Calculated properties

tetragonal Ti₂Rh₈Zn₃InGa₂ [#139] was studied in LDA, where its calculated E_gap equals 0.00 eV.

tetragonal KLiHgTe₂ [#119] was studied in TASK, where its calculated E_gap equals 1.52 eV.